Ag4Cd2SnPbTe8 (Amm2) was studied in r2SCAN, where its avg. distance from Pb to its 4 NNs equals 2.903 Å.